r²SCAN run on rhombohedral rubidium lanthanum oxide (RbLaO2) (R-3m), neutral O vacancy, O-rich finished: formation energy = 6.76 eV